First-principles data

With DFT (PBEsol), we obtain for Sr₃Ni (space group No. 182) a unit cell volume (8 atoms) of 309.6 Å³ and a volume per atom of 38.70 Å³. Calculations on Zn₃SnSe₄ (space group No. 121) with SCAN0 yield a unit cell volume of 411.5 Å³, a number of formula units Z of 2 and a volume per atom of 25.72 Å³. Calculations on K₃La₂TbSe₆ (space group No. 12) with r²SCAN+rVV10 yield a unit cell volume (Z = 2) of 738.2 Å³ and a volume per atom of 30.76 Å³. Calculations on CoFePt₂Ni₄ (space group No. 47) with SevenNet-l3i5 (machine-learned potential) yield a unit cell volume (Z = 1) of 96.88 Å³ and a volume per atom of 12.11 Å³. Calculations on ScAuTi₂O₆ (space group No. 121) with MACE-MPA-0 (machine-learned potential) yield a unit cell volume of 222.7 Å³ and a number of atoms in the cell of 20. With DFT (PBEsol), we obtain for MoAg (space group No. 129) a unit cell volume of 64.72 Å³ and a number of atoms in the cell of 4. With DFT (r2SCAN), we obtain for Nb₅C₆ (space group No. 193) a unit cell volume (Z = 2) of 264.4 Å³. With DFT (r2SCAN), we obtain for HfCuGe₂ (space group No. 129) a unit cell volume of 128.5 Å³ and a number of formula units Z of 2.